Calculated properties

r2SCAN meta-GGA gives the (120) facet of TiZrSi₂ [Pmn2₁] an adsorption energy of F by r2SCAN of -1.662 eV. r2SCAN meta-GGA predicts that the (0001) facet of Pt₂Co [P3̄m1] (slab: large) has an adsorption energy of F by r2SCAN of 0.94 eV. r2SCAN meta-GGA gives the (110) facet of B2 AlRu (slab: large) an adsorption energy of F by r2SCAN of -0.84 eV.